ordered RhIn0.25Ga0.75 (I4/mmm)
functional: r²SCAN
energy above hull (E_hull): 45 meV/atom
cohesive energy E_c: 4.72 eV/atom
density of states at the Fermi energy: 0.34 per eV per atom
γ_bare: 1.60 mJ/(mol K²)
density: 10.68 g/cm^3

half-Heusler ZrRhBi
functional: r²SCAN
C_V,m at 50 K: 24.3 J/(mol K)
C_V,m at 100 K: 51.9 J/(mol K)
C_V,m at 200 K: 67.8 J/(mol K)
C_V,m at 298 K: 71.4 J/(mol K)
C_V,m at 600 K: 74.1 J/(mol K)
C_V,m at 1000 K: 74.4 J/(mol K)